Compound	Symmetry	System	Method	Remark	Result
CaAl2O4	P21/c	N on O's site, site 4e at 0.21 0.07 0.04	r2SCAN with HSE06 band edges	-	unpaired electrons (charge +3) 0.00; unpaired electrons (charge +2) 1; unpaired electrons (charge +1) 0.00; unpaired electrons (charge 0) 1; unpaired electrons (charge -1) 0.00
6H-perovskite Ba3ZnOs2O9	-	-	DFT-r2SCAN	-	energy above hull 0.0 meV/atom; cohesive energy 5.43 eV/atom; density 8.10 g/cm³; formation energy with spin-orbit coupling -2.133 eV/atom
Ca3SiO5	P63mc	-	DFT-r2SCAN	-	largest longitudinal e 0.94 C/m²; largest longitudinal d 10.4 pC/N; largest shear d 12.0 pC/N; size of hydrostatic d 1.9 pC/N; largest longitudinal g 76.3 mV m/N; largest thickness coupling k2 4.9 %
Ba4Mn3O10	#64	-	a search for hops corrected in HSE06 (with a learned potential, which alone relaxed some or all structures)	-	migration barrier for O by vacancies along the easiest path, by HSE06 0.49 eV
Dy3MgMn4Si4	#99	-	DFT-r2SCAN	4f moments left out	net moment 0.0 μB per atom
Ge5Se5S	#8	-	DFT-HSE06	-	density of states within about 0.4 eV of the Fermi level 0.325 states/eV per atom
GdW2O6N	#205	-	DFT-HSE06	-	calculated band gap 4.7 eV
Y3Ag3ZrTe8	#166	-	r2SCAN+rVV10	-	mean Bader charge (Ag) 0.32 e; mean Bader charge (Y) 1.84 e; mean Bader charge (Zr) 1.86 e; mean Bader charge (Te) -1.04 e
CaZn(101) surface	#221	10.2 Å thick film	OFR2	-	work function 3.1 eV
Rb2Ti2O5	#12	-	DFT-r2SCAN	-	quadrupole coupling size (Ti) 10.3 MHz; highest NQR line (Ti) 2.18 MHz
CsCu2F7	#15	-	DFT-r2SCAN	-	field gradient Vzz (Cs) -2.83 ×10²¹ V/m²; field gradient's asymmetry (Cs) 0.20; quadrupole coupling size (Cs) 0.235 MHz; highest NQR line (Cs) 0.050 MHz; field gradient Vzz (Cu) -25.8 ×10²¹ V/m²; field gradient's asymmetry (Cu) 0.03
LaSbO4	#88	-	SOGGA11-X	-	calculated smallest direct gap 6.816 eV
MnFeF4	#30	-	r2SCAN+U	-	mean spins with what they induce (Mn) 5 μB; mean spins with what they induce (Fe) 4 μB
Ba2Au4ZnGe3	#115	-	DFT-r2SCAN	-	mean Bader basin volume (Ba) 25.2 Å³; mean Bader basin volume (Au) 25.5 Å³; mean Bader basin volume (Zn) 15.6 Å³; mean Bader basin volume (Ge) 19.4 Å³
Ti5N4	#87	-	DFT-PBEsol	-	net moment 0.0 μB per atom
Y4ThN5	#87	-	r2SCAN+rVV10	-	net moment 0.0 μB per atom
Ca3RhAu2	#62	-	DFT-r2SCAN	-	field gradient Vzz (Rh) 5.59 ×10²¹ V/m²; field gradient's asymmetry (Rh) 0.37
melt-quenched amorphous In0.52Zn0.36Sn0.12O1.38	-	-	r2SCAN+rVV10	a learned potential made the glass; this method failed its lab check; its conductivities tend to be low	Allen-Feldman thermal conductivity (600 K) 0.894 W/(m K)
CrMnFeSi	#216	-	DFT-r2SCAN	-	states at the Fermi level 0.90 per eV per atom
TaMnP	Pnma	-	DFT-r2SCAN	-	net moment 0.0 μB per atom
SrCaSi(100) grown on TbPO4(110)	-	-	r2SCAN+rVV10	-	work of separation 0.77 J/m²; shortest distance across 2.36 Å; interface dipole -0.85 eV
Lu2Ir3Si5	#72	-	DFT-r2SCAN	-	nearest neighbours (Ir–Si) 2.30 Å; nearest neighbours (Lu–Si) 2.91 Å
Gd2OSeF2	#176	T/K = 300	DFT-r2SCAN	-	median free path (heat carriers) 28 nm; median speed (heat carriers) 2.2 km/s; median lifetime (heat carriers) 12 ps
Sc2Ni4ZnGe3	#115	-	DFT-r2SCAN	-	bulk modulus 139 GPa
C16H10N4O4PbS2	#13	-	r2SCAN+rVV10	-	electrons per atom (filled shells, O 2p) 4.7; band centre from the valence band top (filled shells, O 2p) -3.85 eV; electrons per atom (filled shells, N 2p) 3.9; band centre from the valence band top (filled shells, N 2p) -4.92 eV; electrons per atom (filled shells, H 1s) 0.6; band centre from the valence band top (filled shells, H 1s) -6.81 eV
KAuBr2Cl2	#15	-	r2SCAN+rVV10 shifted to the HSE06 gap	-	calculated onset above band gap 0.11 eV; onset of direct absorption at 10 per μm 2.45 eV; direct absorption at 589 nm 0.00 per μm; efficiency of an ideal solar cell 0.5 μm thick by direct absorption 13.0 %
LiPd(10-10) grown on KMgH3(100), coincidence cell 4	-	-	r2SCAN+rVV10	-	shortest distance across 1.75 Å
WZ InP	-	conduction-band electrons	PBEsol on HSE06 bands + SOC	-	drift mobility at 300 K (a) 4200 cm²/(V s); drift mobility at 300 K (c) 4500 cm²/(V s)
Sc3PbN	#221	-	r2SCAN+rVV10	-	shear modulus 79 GPa; Young's modulus 193 GPa
SrHf6N4S4	#10	-	DFT-r2SCAN	-	energy of formation -1.8 eV per atom
Ba2MgBi2	#72	-	r2SCAN+rVV10	-	bulk modulus 32 GPa
Mn4Co11Ge5	#166	-	r2SCAN+DMFT at 600 K with a fixed double counting, paramagnetic	-	paramagnet's gap by DMFT 0.0 eV; largest instantaneous local moment along one axis by DMFT 3.58 μB; paramagnet's largest lasting local moment along one axis by DMFT 3.39 μB